First-principles data

According to r²SCAN+rVV10, α-SnS [Pnma] has a volume of the conventional unit cell (Z = 4) of 197.3 Å³ and a volume per atom of 24.66 Å³.

At the DFT (PBEsol) level, Hg₄Zn₄S₃Te₅ [P3m1, no. 156] shows a volume of the conventional unit cell of 443.6 Å³ and a number of atoms in the cell of 16.

At the PBE+D3(BJ) level, lanthanum vanadium selenide (LaVSe₄) [P6̄m2, no. 187] shows a volume of the conventional unit cell (Z = 1) of 147.7 Å³.

According to r²SCAN+rVV10, CaGe₂F₆ [P2₁/c, no. 14] has a volume of the conventional unit cell of 352.1 Å³, a number of atoms in the cell of 18 and a volume per atom of 19.56 Å³.